Computed values

r²SCAN+rVV10 predicts that C₁₂H₂₄Cl₄CuN₆O₈S₂ in P1̄, triclinic has a m_e* of 10.00 m_0.